Within r2SCAN, Na2Cr2TiS6 [C2/m] is found to have a constant-volume specific heat capacity at 298 K of 0.632 J/(g K).
BaSrCa2Se4 [P2/m] was studied in r2SCAN+rVV10, where its constant-volume specific heat capacity at 298 K equals 0.310 J/(g K).
Within r2SCAN, Zr2Pd2GaBi [I-42d] is found to have a constant-volume specific heat capacity at 298 K of 0.212 J/(g K).
Within r2SCAN+rVV10, CaYAgTe2Se [Cmcm] is found to have a constant-volume specific heat capacity at 298 K of 0.255 J/(g K).
Within r2SCAN, ZrNF [P21/c] is found to have a constant-volume specific heat capacity at 298 K of 0.467 J/(g K).
Within r2SCAN+rVV10, Ge2SiSe4 [P21/c] is found to have a constant-volume specific heat capacity at 298 K of 0.332 J/(g K).
Within r2SCAN+rVV10, UO2(O2)·4H2O [C2/c] is found to have a constant-volume specific heat capacity at 298 K of 0.593 J/(g K).
CaCuMg14O16 [Pmmm] was studied in r2SCAN, where its constant-volume specific heat capacity at 298 K equals 0.860 J/(g K).
Within r2SCAN+U, CuCoPdO4 [Imma] is found to have a constant-volume specific heat capacity at 298 K of 0.438 J/(g K).
LiFeSi2O6 [P21/c] was studied in r2SCAN+U, where its constant-volume specific heat capacity at 298 K equals 0.763 J/(g K).
Within r2SCAN, MgTe6O13 [R-3] is found to have a constant-volume specific heat capacity at 298 K of 0.393 J/(g K).
Ba2ZnS3 [Pnma] was studied in r2SCAN+rVV10, where its constant-volume specific heat capacity at 298 K equals 0.323 J/(g K).
Within r2SCAN, MgHfIrAl [F-43m] is found to have a constant-volume specific heat capacity at 298 K of 0.215 J/(g K).
BaIn(BO3)F2 [P63/m] was studied in r2SCAN, where its constant-volume specific heat capacity at 298 K equals 0.426 J/(g K).
MgRu2O6 [P-31m] was studied in r2SCAN, where its constant-volume specific heat capacity at 298 K equals 0.519 J/(g K).
Li2BaCaP2 [P-3m1] was studied in r2SCAN, where its constant-volume specific heat capacity at 298 K equals 0.528 J/(g K).
Within r2SCAN+U+rVV10, MnSn2I6 [P-31m] is found to have a constant-volume specific heat capacity at 298 K of 0.210 J/(g K).